- triclinic C14H12O5S [P-1]: r2SCAN+rVV10 volume of the unit cell 630.4 Å³, number of formula units Z 2
- monoclinic Ge2O8SiSn [P2/m]: DFT-PBEsol volume of the unit cell 116.3 Å³, number of atoms in the cell 12
- tetragonal N5Ta4 [I4/m]: DFT-PBEsol volume of the unit cell 198.6 Å³, number of formula units Z 2
- Hf2FeN [P63/mmc]: DFT-PBEsol volume of the unit cell 110.9 Å³, number of formula units Z 2
- tetragonal GaKPbS4 [I-4]: PBEsol+D3(BJ) volume of the unit cell 376.3 Å³, number of atoms in the cell 14
- tetragonal Lu2Mg5O8 [I4/mmm]: DFT-r2SCAN volume of the unit cell 334.8 Å³, number of atoms in the cell 30
- BaZn4GeSi2 [P4/mmm]: WC volume of the unit cell (8 atoms) 151.5 Å³
- monoclinic Cl2Co2O3Te [P21/m]: r2SCAN+rVV10 volume of the unit cell (Z = 2) 260.2 Å³, volume per atom 16.26 Å³
- hexagonal BiTe4V [P-6m2]: DFT (LDA) volume of the unit cell (Z = 1) 164.3 Å³
- monoclinic In4P6S18 [P21/c]: HSEsol volume of the unit cell (Z = 2) 1278 Å³
- Au7Cu [Fmmm]: DFT (LDA) volume of the unit cell 518.0 Å³, number of atoms in the cell 32, volume per atom 16.19 Å³
- orthorhombic NaO4SiY [Pnma]: DFT-r2SCAN volume of the unit cell 366.8 Å³, number of atoms in the cell 28
- trigonal Cu2Ga [P-3m1]: DFT-r2SCAN volume of the unit cell (6 atoms) 74.92 Å³
- orthorhombic CaNb2O6 [Pbcn]: r2SCAN0 volume of the unit cell 445.3 Å³, number of atoms in the cell 36
- Si3Ge3N8 [Pm]: DFT-PBE volume of the unit cell (14 atoms) 162.6 Å³
- rhombohedral AlGaLu2O6 [R3]: DFT-PBE volume of the unit cell (hexagonal axes) 332.5 Å³, number of formula units Z 3
- tetragonal Al2Au3Ta [P4/mmm]: DFT-r2SCAN volume of the unit cell (Z = 1) 98.52 Å³
- monoclinic CdSe6Sn5 [C2/m]: PET-OMat-S (machine-learned potential) volume of the unit cell 654.2 Å³, number of atoms in the cell 24
- rock-salt LaSb: DFT (LDA) volume of the unit cell 262.2 Å³, number of formula units Z 4
- trigonal O5Pd2TiTl [P3m1]: DFT-r2SCAN volume of the unit cell (Z = 6) 699.3 Å³, volume per atom 12.95 Å³
- tetragonal CdLa2Sb4 [P-4m2]: DFT-r2SCAN volume of the unit cell (7 atoms) 215.2 Å³, volume per atom 30.74 Å³
- orthorhombic GeHf2Si2V [Cmmm]: DFT-HSE06 volume of the unit cell (12 atoms) 195.6 Å³
- hexagonal In [P63/m]: DFT-r2SCAN volume of the unit cell (12 atoms) 337.0 Å³, volume per atom 28.08 Å³
- trigonal Mg2Pt2Sn [P3m1]: DFT-PBE volume of the unit cell (5 atoms) 96.40 Å³, volume per atom 19.28 Å³